DFT results

Crystal & Space group & System & Method & Remark & Result & experiment \\
\hline
Sc₃RhC₄ & Immm, #71 & - & r2SCAN meta-GGA & - & formation energy relative to the convex hull 0.0 meV atom⁻¹; cohesive energy per atom 6.61 eV per atom; DOS at the Fermi level 0.31 per eV per atom; bare linear specific-heat coefficient γb 5.76 mJ/(mol K²); ρ 5.12 g/cm3 & - \\
amorphous Fe66Zr17Ga10Mo7 & - & - & r2SCAN meta-GGA & a learned potential made the glass & vibrational contribution to the entropy at 300 K 3.90 k_B per atom; zero-point energy 32.8 meV atom⁻¹ & - \\
Ca₂Pt₆GeP & Pmmn, #59 & - & r2SCAN meta-GGA & - & formation energy relative to the convex hull 60 meV atom⁻¹; cohesive energy per atom 5.39 eV per atom; DOS at the Fermi level 0.45 per eV per atom; bare linear specific-heat coefficient γb 10.5 mJ/(mol K²); ρ 11.82 g/cm3; formation energy E_f calculated with spin–orbit coupling (SOC) -0.801 eV per atom & - \\
iron monoboride (FeB) & P6̄m2, #187 & - & PBEsol+DMFT & - & electronic specific-heat coefficient γ 2.668 mJ/(mol K²) & FeB (Pnma): Sommerfeld coefficient = 10.33 mJ/(mol K²) \\
MnIrAl₂ & I4/mmm, #139 & - & r2SCAN meta-GGA & - & formation energy relative to the convex hull 29 meV atom⁻¹; cohesive energy per atom 5.10 eV per atom; DOS at the Fermi level 0.32 per eV per atom; bare linear specific-heat coefficient γb 2.96 mJ/(mol K²); ρ 9.14 g/cm3; formation energy E_f calculated with spin–orbit coupling (SOC) -0.704 eV per atom & - \\
FeRh₄Zn₂In & P4/mmm, #123 & - & r2SCAN meta-GGA & - & formation energy relative to the convex hull 25 meV atom⁻¹; cohesive energy per atom 4.40 eV per atom; DOS at the Fermi level 0.35 per eV per atom; bare linear specific-heat coefficient γb 6.56 mJ/(mol K²); ρ 10.5 g/cm3 & - \\
Nb₆AlAu & Pm3̄, #200 & - & PBEsol+DMFT & - & electronic specific-heat coefficient γ 42.200 mJ/(mol K²) & - \\
C₁₆H₂₄AgKN₄O₁₂ & I4/m, #87 & - & r²SCAN+rVV10 & - & CV at 50 K 162 J/(mol K); CV at 100 K 302 J/(mol K); CV at 200 K 470 J/(mol K); CV at 298 K 615 J/(mol K); CV at 600 K 934 J/(mol K); CV at 1000 K 1143 J/(mol K) & - \\
ZrHfRu & I4mm & - & PBEsol+DMFT & - & electronic specific-heat coefficient γ 7.647 mJ/(mol K²) & - \\
Ba₂MgS₃ & Pnma, #62 & - & r²SCAN+rVV10 & - & CV at 50 K 45.0 J/(mol K); CV at 100 K 91.8 J/(mol K); CV at 200 K 128.4 J/(mol K); CV at 298 K 139.2 J/(mol K); CV at 600 K 147.0 J/(mol K); CV at 1000 K 148.8 J/(mol K) & - \\
Cu3Mg(OH)6Cl2 & P-3m1 & - & r²SCAN+rVV10 & - & 50 K vibrational entropy 22 J/(mol K); 100 K vibrational entropy 79 J/(mol K); 200 K vibrational entropy 193 J/(mol K); 298 K vibrational entropy 290 J/(mol K); 600 K vibrational entropy 515 J/(mol K); 1000 K vibrational entropy 706 J/(mol K) & - \\
Sr7Sb3N2 & I4/mmm & - & r²SCAN+rVV10 & - & formation energy relative to the convex hull 27 meV atom⁻¹; cohesive energy per atom 3.78 eV per atom; DOS at the Fermi level 0.36 per eV per atom; bare linear specific-heat coefficient γb 10.3 mJ/(mol K²); ρ 4.72 g/cm3; formation energy E_f calculated with spin–orbit coupling (SOC) -1.152 eV per atom & - \\
Mg₂Ga₂PN₅ & Pna2₁, #33 & - & PET-MAD, harmonic, at constant volume, on a structure that the potential relaxed and DFT didn't & - & harmonic vibrational heat capacity at T = 298 K using a machine-learning force field (MLFF) 164 J/(mol K) & - \\
NbTa3 & P4/mmm & - & GGA-PBEsol & - & lowest zone-center optical phonon frequency (negative if imaginary) 100.8 cm⁻¹; coefficient of linear expansion at 300 K averaged over the three principal axes 6.842 ppm/°C; Grüneisen constant γ at 300 K 1.758; Cp at 300 K 101.24 J/(mol K); entropy at 298.15 K 157.68 J/(mol K) & - \\
Ba₂Ni₂Ga & R3̄m, #166 & - & r²SCAN+rVV10 & - & formation energy relative to the convex hull 0.0 meV atom⁻¹; cohesive energy per atom 3.70 eV per atom; DOS at the Fermi level 0.77 per eV per atom; bare linear specific-heat coefficient γb 9.10 mJ/(mol K²); ρ 5.48 g/cm3 & - \\
CaZr4S8 & C2/m & - & r2SCAN meta-GGA & - & formation energy relative to the convex hull 14 meV atom⁻¹; cohesive energy per atom 5.64 eV per atom; DOS at the Fermi level 0.40 per eV per atom; bare linear specific-heat coefficient γb 12.2 mJ/(mol K²); ρ 3.47 g/cm3 & - \\
NbV₂P & Cmcm, #63 & - & r2SCAN meta-GGA & - & formation energy relative to the convex hull 0.0 meV atom⁻¹; cohesive energy per atom 5.58 eV per atom; DOS at the Fermi level 0.50 per eV per atom; bare linear specific-heat coefficient γb 4.72 mJ/(mol K²); ρ 6.70 g/cm3 & - \\
strontium phosphide (Sr3P2) & Ia3̄, #206 & - & r²SCAN+rVV10 & - & 50 K vibrational entropy 23.5 J/(mol K); 100 K vibrational entropy 68.0 J/(mol K); 200 K vibrational entropy 137.5 J/(mol K); 298 K vibrational entropy 184.0 J/(mol K); 600 K vibrational entropy 268.5 J/(mol K); 1000 K vibrational entropy 332.0 J/(mol K) & - \\
Nb₂Ru₂Al & C2/m, #12 & - & PBEsol+DMFT & - & electronic specific-heat coefficient γ 11.085 mJ/(mol K²) & - \\
SrZn₂Bi₂ & P3̄m1, #164 & - & r²SCAN+rVV10 & - & formation energy relative to the convex hull 57 meV atom⁻¹; cohesive energy per atom 2.49 eV per atom; DOS at the Fermi level 0.05 per eV per atom; bare linear specific-heat coefficient γb 0.60 mJ/(mol K²); ρ 7.37 g/cm3; formation energy E_f calculated with spin–orbit coupling (SOC) -0.384 eV per atom & - \\
Co₅Al₃ & P3m1, #156 & with the lattice vectors of Cu₅Al₃ & PBEsol+DMFT & - & electronic specific-heat coefficient γ 107.04 mJ/(mol K²) & - \\
amorphous Ge43Sb25Se32 & - & - & r²SCAN+rVV10 & a learned potential made the glass & vibrational contribution to the entropy at 300 K 4.90 k_B per atom; zero-point energy 25.6 meV atom⁻¹ & - \\
Cu3OsCl8 & C222 & - & r2SCAN meta-GGA & - & formation energy relative to the convex hull 51 meV atom⁻¹; cohesive energy per atom 3.16 eV per atom; DOS at the Fermi level 0.27 per eV per atom; bare linear specific-heat coefficient γb 7.7 mJ/(mol K²); ρ 4.36 g/cm3; formation energy E_f calculated with spin–orbit coupling (SOC) -0.651 eV per atom & - \\
Sm9Ga4 & I4/m & - & r2SCAN meta-GGA & - & DOS at the Fermi level 0.73 per eV per atom; bare linear specific-heat coefficient γb 22.5 mJ/(mol K²); ρ 7.50 g/cm3 & - \\